Task: estimate the r2SCAN+U result for CaMoSiO5 (C2/c).
Answer: quadrupole coupling size (Mo) 6.76 MHz, highest NQR line (Mo) 1.92 MHz, field gradient Vzz (Si) 0.93 ×10²¹ V/m² and field gradient's asymmetry (Si) 0.25